Calculated properties

Pd6In2H (Fm-3m) / r²SCAN / convex hull distance ΔE_hull 10 meV/atom / E_coh 4.00 eV/atom / DOS at the Fermi level 0.41 per eV per atom / unrenormalised electronic heat capacity coefficient 8.73 mJ/(mol K²) / theoretical density 11.11 g cm⁻³
BaMg2PtGe (I4mm) / r²SCAN / convex hull distance ΔE_hull 74 meV/atom / E_coh 3.69 eV/atom / DOS at the Fermi level 0.46 per eV per atom / unrenormalised electronic heat capacity coefficient 5.40 mJ/(mol K²) / theoretical density 6.35 g cm⁻³ / formation enthalpy with spin-orbit coupling -0.666 eV/atom
LaYAgZn (P4mm) / r²SCAN / convex hull distance ΔE_hull 7 meV/atom / E_coh 3.42 eV/atom / DOS at the Fermi level 0.68 per eV per atom / unrenormalised electronic heat capacity coefficient 6.40 mJ/(mol K²) / theoretical density 6.64 g cm⁻³
YIrIn4Ga (P4/mmm) / r²SCAN / convex hull distance ΔE_hull 58 meV/atom / E_coh 3.84 eV/atom / DOS at the Fermi level 0.32 per eV per atom / unrenormalised electronic heat capacity coefficient 5.25 mJ/(mol K²) / theoretical density 8.71 g cm⁻³ / formation enthalpy with spin-orbit coupling -0.460 eV/atom
Fe2Ni8Si (C2/m) / r²SCAN / convex hull distance ΔE_hull 66 meV/atom / E_coh 4.83 eV/atom / DOS at the Fermi level 0.69 per eV per atom / unrenormalised electronic heat capacity coefficient 17.8 mJ/(mol K²) / theoretical density 8.56 g cm⁻³
Ca2NiIrZn (Imm2) / r²SCAN / convex hull distance ΔE_hull 1 meV/atom / E_coh 3.86 eV/atom / DOS at the Fermi level 0.39 per eV per atom / unrenormalised electronic heat capacity coefficient 4.55 mJ/(mol K²) / theoretical density 6.76 g cm⁻³ / formation enthalpy with spin-orbit coupling -0.362 eV/atom
K3CdF6 (P-1) / r²SCAN / convex hull distance ΔE_hull 28 meV/atom / E_coh 3.42 eV/atom / DOS at the Fermi level 0.56 per eV per atom / unrenormalised electronic heat capacity coefficient 13.1 mJ/(mol K²) / theoretical density 3.20 g cm⁻³
Cu14AuAs (Amm2) / r²SCAN / convex hull distance ΔE_hull 58 meV/atom / E_coh 3.75 eV/atom / DOS at the Fermi level 0.32 per eV per atom / unrenormalised electronic heat capacity coefficient 12.2 mJ/(mol K²) / theoretical density 9.84 g cm⁻³ / formation enthalpy with spin-orbit coupling 0.044 eV/atom
Cu6InAl6 (Immm) / r²SCAN / convex hull distance ΔE_hull 94 meV/atom / E_coh 3.77 eV/atom / DOS at the Fermi level 0.35 per eV per atom / unrenormalised electronic heat capacity coefficient 10.8 mJ/(mol K²) / theoretical density 5.90 g cm⁻³
NiPdTe4 (P2/m) / r2SCAN+rVV10 / convex hull distance ΔE_hull 6 meV/atom / E_coh 3.52 eV/atom / DOS at the Fermi level 0.48 per eV per atom / unrenormalised electronic heat capacity coefficient 6.72 mJ/(mol K²) / theoretical density 7.94 g cm⁻³ / formation enthalpy with spin-orbit coupling -0.287 eV/atom
Au2CuGa (P4/mmm) / r²SCAN / convex hull distance ΔE_hull 57 meV/atom / E_coh 3.47 eV/atom / DOS at the Fermi level 0.27 per eV per atom / unrenormalised electronic heat capacity coefficient 2.52 mJ/(mol K²) / theoretical density 14.16 g cm⁻³ / formation enthalpy with spin-orbit coupling -0.090 eV/atom
LaFe2Ga3 (Cmcm) / r²SCAN / convex hull distance ΔE_hull 114 meV/atom / E_coh 4.00 eV/atom / DOS at the Fermi level 0.48 per eV per atom / unrenormalised electronic heat capacity coefficient 6.84 mJ/(mol K²) / theoretical density 7.17 g cm⁻³
BaAu10Bi (Pmmm) / r²SCAN / convex hull distance ΔE_hull 28 meV/atom / E_coh 3.43 eV/atom / DOS at the Fermi level 0.32 per eV per atom / unrenormalised electronic heat capacity coefficient 9.2 mJ/(mol K²) / theoretical density 14.92 g cm⁻³ / formation enthalpy with spin-orbit coupling -0.224 eV/atom
V3Te (Pm-3n) / r²SCAN / convex hull distance ΔE_hull 130 meV/atom / E_coh 4.26 eV/atom / DOS at the Fermi level 0.61 per eV per atom / unrenormalised electronic heat capacity coefficient 5.80 mJ/(mol K²) / theoretical density 8.00 g cm⁻³ / formation enthalpy with spin-orbit coupling -0.179 eV/atom
Sc2Mo2Ge2C (C2/m) / r²SCAN / convex hull distance ΔE_hull 63 meV/atom / E_coh 5.49 eV/atom / DOS at the Fermi level 0.23 per eV per atom / unrenormalised electronic heat capacity coefficient 3.78 mJ/(mol K²) / theoretical density 6.32 g cm⁻³
Zr2Mn3Ga (P63/mmc) / r²SCAN / convex hull distance ΔE_hull 5 meV/atom / E_coh 4.31 eV/atom / DOS at the Fermi level 0.75 per eV per atom / unrenormalised electronic heat capacity coefficient 10.68 mJ/(mol K²) / theoretical density 6.79 g cm⁻³